| Formula | System | Method | QP gap E$_g$ (G0W0/r2SCAN, with spin-orbit interaction) [eV] | Conduction band edge spin splitting (r2SCAN+G0W0 with SOC) [eV] | Energy of the lowest unoccupied d level above the conduction band minimum (G0W0 on r2SCAN, with SOC) [eV] |
|---|---|---|---|---|---|
| cubic FeCsO$_2$ | start: r²SCAN | spin-polarised G0W0 from r²SCAN (with r²SCAN+U's spin-orbit coupling added) | 4.23 | 0.00 | 0.00 |